Simulation summary

Q: What does r2SCAN+rVV10 and r2SCAN give for La3AlSe6 in Cmc2_1, No. 36?
A: The strongest infrared line is 362 cm-1, the strongest infrared line's intensity is 429 km/mol, the total infrared intensity is 3065 km/mol and the highest polar longitudinal frequency is 381 cm-1.